Task: estimate the r²SCAN+rVV10 result for La8Bi4SbTe3(10-11) surface (R-3m) (terminated by half a plane of La over Bi2SbTe and, on the other side, terminated by half a plane of La over Bi2Te2).
Answer: mean surface energy 1.26 J/m² and mean tensile surface stress averaged over directions -0.1 N/m

Q: What does r²SCAN give for the (001) face of PdSn3 intermetallic (Cmce) (terminated by Sn (out of 3 Sn) over 2 Pd and, on the other side, terminated by 2 Sn (out of 3 Sn) over 3 Sn, 2 Pd, 3 Sn, 3 Sn and 2 Pd)?
A: The mean surface energy is 0.67 J/m² and the mean tensile surface stress averaged over directions is 0.3 N/m.

Task: estimate the r²SCAN result for the (010) surface of BaCr2O7 (C2/c) (ending in 2 O over 4 O, 2 O and 2 Cr and, on the other side, ending in 2 O over 2 O and Cr2O2).
Answer: mean surface energy 0.32 J/m², filled surface states above valence top 0.69 eV and mean tensile surface stress averaged over directions 0.3 N/m

Q: What does r²SCAN+U give for the (10-11) surface of Rb2Nb6VCl18 (R-3) (ending in Cl over V and, on the other side, ending in Cl over 2 Cl)?
A: The mean surface energy is 0.23 J/m² and the mean tensile surface stress averaged over directions is -0.1 N/m.

Task: estimate the r²SCAN result for the (001) face of rubidium gadolinium copper sulfide (Rb2Gd4Cu4S9) (C2/m) (terminated by RbCuS over S and, on the other side, terminated by S over Gd).
Answer: mean surface energy 0.46 J/m² and mean tensile surface stress averaged over directions 0.1 N/m

Task: estimate the r²SCAN result for Y3Mg3RhPtCu(11-20) surface (P-6) (terminated by half a plane of Mg over 2 Y and, on the other side, terminated by half a plane of Mg over 2 Mg).
Answer: mean surface energy 1.18 J/m² and mean tensile surface stress averaged over directions 1.4 N/m

Task: estimate the r²SCAN result for the (10-10) surface of La3NiIr2Zn3 (P-62m) (ending in Ir over La and, on the other side, ending in Zn over LaNiZn).
Answer: mean surface energy 0.99 J/m² and mean tensile surface stress averaged over directions 0.5 N/m

Task: estimate the r²SCAN result for layered perovskite Sr2MoO4(101) surface (I4/mmm) (terminated by O over Sr and, on the other side, terminated by Sr over O).
Answer: mean surface energy 1.23 J/m² and mean tensile surface stress averaged over directions 0.1 N/m